Computed values

Formula  Space group  Method  Remark  Result
MnFeS3  P21/m, no. 11  hybrid DFT (HSE06)  other calculations of this phase find no net moment  magnetic moment 5.07 μB per formula unit
K3Sc5O9  P-3m1, no. 164  DFT-PBE  -  magnetic moment 0.00 μB/formula unit
WMoS4  Pmm2, no. 25  r2SCAN+D4  -  net magnetic moment 0.00 μB per formula unit
HfVBr6  P-31m  r2SCAN+U  -  magnetic moment 0.00 μB/formula unit
TiMnIr6  P-6m2  rev-vdW-DF2  another spin order may be lower  magnetic moment per formula unit 1.25 μB
Cs2NaFe3As4  Ibam, no. 72  DFT (r2SCAN)  -  total magnetic moment 15.0 μB per formula unit
NbFe2C2  P-1  r2SCAN+rVV10  -  magnetic moment per formula unit 0.00 μB
RbNaO  P-62m  r2SCAN+rVV10  -  magnetic moment 0.00 μB/formula unit
K2NiPdF6  C2/m, no. 12  r2SCAN+U  the magnetic order is undecided  net moment 1.0 μB per formula unit
V6CoSn  Pm-3  DFT (r2SCAN)  -  magnetic moment per formula unit 0.00 μB
PSI  P21/c, no. 14  rev-vdW-DF2  -  net magnetic moment 0.00 μB/formula unit
CrFe4Pd  F-43m, no. 216  DFT-PBEsol  doubtful  magnetic moment 5.99 μB per formula unit
Nb5Se2  I4/mmm, no. 139  r2SCAN+D4  -  total spin moment 0.00 μB/formula unit
CuV2O6  C2, no. 5  r2SCAN+U  the magnetic order is undecided  net magnetic moment 1.00 μB/formula unit
alpha-CsSO2F  Pnma  r2SCAN+rVV10  -  total spin moment per formula unit 0.00 μB
Sr2P  R-3m, no. 166  DFT (r2SCAN)  the magnetic order is undecided  net magnetic moment 0.8 μB per formula unit